Simulation summary

formula & symmetry & functional & remark & result \\
\hline
Na2Ru(OH)6 & P-3 & r2SCAN+rVV10 shifted to the HSE06 gap & - & calculated absorption onset relative to the band gap 0.11 eV; photon energy hν at the 10 per micron onset of direct absorption 3.73 eV; direct absorption coefficient at 589 nm 0.00 per μm; ideal solar cell efficiency for a 0.5 μm thick absorber with direct absorption only 4.5 % \\
Rb$_3$CmF$_8$ & I4/mmm & r2SCAN shifted to the HSE06 gap & - & calculated absorption onset relative to the band gap 0.04 eV; photon energy hν at the 10 per micron onset of direct absorption 1.76 eV; direct absorption coefficient at 589 nm 5.9 per μm; ideal solar cell efficiency for a 0.5 μm thick absorber with direct absorption only 24.9 % \\
potassium copper molybdenum chloride KCu$_2$MoCl$_8$ & P$\bar{1}$ & r2SCAN+U+rVV10 shifted to the HSE06 gap & - & calculated absorption onset relative to the band gap 0.01 eV; photon energy hν at the 10 per micron onset of direct absorption 1.01 eV; direct absorption coefficient at 589 nm 3.1 per μm; ideal solar cell efficiency for a 0.5 μm thick absorber with direct absorption only 22.6 % \\
indium vanadium bromide InVBr$_3$ & Pnma & r2SCAN+U+rVV10 shifted to the HSE06 gap & - & calculated absorption onset relative to the band gap 0.31 eV; photon energy hν at the 10 per micron onset of direct absorption 3.45 eV; direct absorption coefficient at 589 nm 0.00 per μm; ideal solar cell efficiency for a 0.5 μm thick absorber with direct absorption only 10.4 % \\
francium iron telluride FrFeTe$_2$ & Immm & r2SCAN+rVV10 shifted to the HSE06 gap & - & calculated absorption onset relative to the band gap 0.35 eV; photon energy hν at the 10 per micron onset of direct absorption 1.96 eV; direct absorption coefficient at 589 nm 26 per μm; ideal solar cell efficiency for a 0.5 μm thick absorber with direct absorption only 21.4 % \\
RbLaPo2 & R-3m & r2SCAN shifted to the HSE06 gap + SOC & - & calculated absorption onset relative to the band gap 0.73 eV; photon energy hν at the 10 per micron onset of direct absorption 2.14 eV; direct absorption coefficient at 589 nm 8.1 per μm; ideal solar cell efficiency for a 0.5 μm thick absorber with direct absorption only 12.8 % \\
barium copper scandium oxide Ba$_2$Cu$_3$ScO$_6$ & P4/mmm & r2SCAN shifted to the HSE06 gap & - & calculated absorption onset relative to the band gap 0.94 eV; photon energy hν at the 10 per micron onset of direct absorption 3.74 eV; direct absorption coefficient at 589 nm 0.00 per μm; ideal solar cell efficiency for a 0.5 μm thick absorber with direct absorption only 1.4 % \\
C18H12CuKN2O2 & P-1 & r2SCAN+rVV10 shifted to the HSE06 gap & - & calculated absorption onset relative to the band gap 0.04 eV; photon energy hν at the 10 per micron onset of direct absorption 2.35 eV; direct absorption coefficient at 589 nm 0.00 per μm; ideal solar cell efficiency for a 0.5 μm thick absorber with direct absorption only 15.2 % \\
rubidium copper oxide Rb$_7$Cu$_3$O$_8$ & P1 & r2SCAN shifted to the HSE06 gap & - & calculated absorption onset relative to the band gap 0.05 eV; photon energy hν at the 10 per micron onset of direct absorption 2.71 eV; direct absorption coefficient at 589 nm 0.00 per μm; ideal solar cell efficiency for a 0.5 μm thick absorber with direct absorption only 9.0 % \\
tetragonal copper chromite & I4$_1$/amd & r2SCAN+U shifted to the HSE06 gap & - & calculated absorption onset relative to the band gap 0.18 eV; photon energy hν at the 10 per micron onset of direct absorption 2.31 eV; direct absorption coefficient at 589 nm 0.00 per μm; ideal solar cell efficiency for a 0.5 μm thick absorber with direct absorption only 15.1 % \\
Lu2PoS2 & Immm & r2SCAN shifted to the HSE06 gap + SOC & - & calculated absorption onset relative to the band gap 0.52 eV; photon energy hν at the 10 per micron onset of direct absorption 2.33 eV; direct absorption coefficient at 589 nm 0.00 per μm; ideal solar cell efficiency for a 0.5 μm thick absorber with direct absorption only 13.4 % \\
ordered MnIn$_{0.5}$Ga$_{0.5}$O$_3$ & R3 & r2SCAN+U shifted to the HSE06 gap & - & calculated absorption onset relative to the band gap 0.16 eV; photon energy hν at the 10 per micron onset of direct absorption 1.99 eV; direct absorption coefficient at 589 nm 22 per μm; ideal solar cell efficiency for a 0.5 μm thick absorber with direct absorption only 23.2 % \\
Rb₄CuAgAs₂ & No. 12 & r2SCAN+rVV10 shifted to the HSE06 gap & - & calculated absorption onset relative to the band gap 0.39 eV; photon energy hν at the 10 per micron onset of direct absorption 2.50 eV; direct absorption coefficient at 589 nm 0.49 per μm; ideal solar cell efficiency for a 0.5 μm thick absorber with direct absorption only 18.4 % \\
TlAsTe2 & R3m & r2SCAN+rVV10 shifted to the HSE06 gap & - & calculated absorption onset relative to the band gap 0.57 eV; photon energy hν at the 10 per micron onset of direct absorption 1.48 eV; direct absorption coefficient at 589 nm 98 per μm; ideal solar cell efficiency for a 0.5 μm thick absorber with direct absorption only 10.2 % \\
cerium silver chloride CeAgCl$_6$ & C2/m & r2SCAN+rVV10 shifted to the HSE06 gap & - & calculated absorption onset relative to the band gap 0.18 eV; photon energy hν at the 10 per micron onset of direct absorption 1.59 eV; direct absorption coefficient at 589 nm 1.4 per μm; ideal solar cell efficiency for a 0.5 μm thick absorber with direct absorption only 19.6 % \\
Rb₃La₃US₈ & No. 166 & r2SCAN+rVV10 shifted to the HSE06 gap & - & calculated absorption onset relative to the band gap 0.04 eV; photon energy hν at the 10 per micron onset of direct absorption 4.78 eV; direct absorption coefficient at 589 nm 0.00 per μm; ideal solar cell efficiency for a 0.5 μm thick absorber with direct absorption only 6.8 % \\
potassium terbium thulium telluride K$_2$TbTmTe$_4$ & P2/m & r2SCAN+rVV10 shifted to the HSE06 gap & 4f levels left out & calculated absorption onset relative to the band gap 0.98 eV; photon energy hν at the 10 per micron onset of direct absorption 2.96 eV; direct absorption coefficient at 589 nm 0.038 per μm; ideal solar cell efficiency for a 0.5 μm thick absorber with direct absorption only 5.4 % \\
Nb4Co5As5 & I-4 & r2SCAN shifted to the HSE06 gap & - & calculated absorption onset relative to the band gap 0.18 eV; photon energy hν at the 10 per micron onset of direct absorption 2.16 eV; direct absorption coefficient at 589 nm 6.8 per μm; ideal solar cell efficiency for a 0.5 μm thick absorber with direct absorption only 21.4 % \\
Ti2FeNiSb2 & R3m & r2SCAN shifted to the HSE06 gap & - & calculated absorption onset relative to the band gap 0.19 eV; photon energy hν at the 10 per micron onset of direct absorption 1.88 eV; direct absorption coefficient at 589 nm 37 per μm; ideal solar cell efficiency for a 0.5 μm thick absorber with direct absorption only 25.0 % \\
C9H7ClN2O2 & P-1 & r2SCAN+rVV10 shifted to the HSE06 gap & - & calculated absorption onset relative to the band gap 0.20 eV; photon energy hν at the 10 per micron onset of direct absorption 2.61 eV; direct absorption coefficient at 589 nm 0.00 per μm; ideal solar cell efficiency for a 0.5 μm thick absorber with direct absorption only 8.4 % \\
potassium praseodymium telluride KPrTe$_4$ & P4/nbm & r2SCAN+rVV10 shifted to the HSE06 gap & 4f levels left out & calculated absorption onset relative to the band gap 1.07 eV; photon energy hν at the 10 per micron onset of direct absorption 2.07 eV; direct absorption coefficient at 589 nm 15 per μm; ideal solar cell efficiency for a 0.5 μm thick absorber with direct absorption only 8.2 % \\
C$_{22}$H$_{13}$ClN$_2$ & P$\bar{1}$ & r2SCAN+rVV10 shifted to the HSE06 gap & - & calculated absorption onset relative to the band gap 0.09 eV; photon energy hν at the 10 per micron onset of direct absorption 3.04 eV; direct absorption coefficient at 589 nm 0.00 per μm; ideal solar cell efficiency for a 0.5 μm thick absorber with direct absorption only 6.3 % \\
LiBi2InO6 & R3 & r2SCAN shifted to the HSE06 gap & - & calculated absorption onset relative to the band gap 0.29 eV; photon energy hν at the 10 per micron onset of direct absorption 2.27 eV; direct absorption coefficient at 589 nm 0.00 per μm; ideal solar cell efficiency for a 0.5 μm thick absorber with direct absorption only 14.7 % \\
PdSe$_2$S$_4$Cl$_2$ & P$\bar{1}$ & r2SCAN+rVV10 shifted to the HSE06 gap & - & calculated absorption onset relative to the band gap 0.09 eV; photon energy hν at the 10 per micron onset of direct absorption 3.16 eV; direct absorption coefficient at 589 nm 0.00 per μm; ideal solar cell efficiency for a 0.5 μm thick absorber with direct absorption only 14.1 % \\
Na2AuTeI6 & P1 & r2SCAN+rVV10 shifted to the HSE06 gap & - & calculated absorption onset relative to the band gap 0.15 eV; photon energy hν at the 10 per micron onset of direct absorption 0.83 eV; ideal solar cell efficiency for a 0.5 μm thick absorber with direct absorption only 16.2 % \\
TlAgNpCl6 & P-31c & r2SCAN+rVV10 shifted to the HSE06 gap & - & calculated absorption onset relative to the band gap 0.07 eV; photon energy hν at the 10 per micron onset of direct absorption 3.84 eV; direct absorption coefficient at 589 nm 0.00 per μm; ideal solar cell efficiency for a 0.5 μm thick absorber with direct absorption only 8.9 % \\
potassium uranium vanadium selenide K$_3$UV$_2$Se$_6$ & C2/m & r2SCAN+rVV10 shifted to the HSE06 gap & - & calculated absorption onset relative to the band gap 0.08 eV; photon energy hν at the 10 per micron onset of direct absorption 1.43 eV; ideal solar cell efficiency for a 0.5 μm thick absorber with direct absorption only 28.4 % \\
MgHg2Te3 & Cmc21 & r2SCAN+rVV10 shifted to the HSE06 gap & - & calculated absorption onset relative to the band gap 0.06 eV; photon energy hν at the 10 per micron onset of direct absorption 2.37 eV; direct absorption coefficient at 589 nm 7.4 per μm; ideal solar cell efficiency for a 0.5 μm thick absorber with direct absorption only 31.0 % \\
CsCmS$_4$ & P4/nbm & r2SCAN+rVV10 shifted to the HSE06 gap & - & calculated absorption onset relative to the band gap 0.71 eV; photon energy hν at the 10 per micron onset of direct absorption 3.26 eV; direct absorption coefficient at 589 nm 0.00 per μm; ideal solar cell efficiency for a 0.5 μm thick absorber with direct absorption only 5.1 % \\
actinium zinc protactinium nitride AcZnPa$_2$N$_5$ & I4/mcm & r2SCAN shifted to the HSE06 gap & - & calculated absorption onset relative to the band gap 0.38 eV; photon energy hν at the 10 per micron onset of direct absorption 2.53 eV; direct absorption coefficient at 589 nm 1.9 per μm; ideal solar cell efficiency for a 0.5 μm thick absorber with direct absorption only 20.2 % \\
cesium thallium nickel fluoride Cs$_3$TlNi$_2$F$_9$ & P$\bar{3}$m1 & r2SCAN+U shifted to the HSE06 gap & - & calculated absorption onset relative to the band gap 0.33 eV; photon energy hν at the 10 per micron onset of direct absorption 3.20 eV; direct absorption coefficient at 589 nm 0.00 per μm; ideal solar cell efficiency for a 0.5 μm thick absorber with direct absorption only 12.8 % \\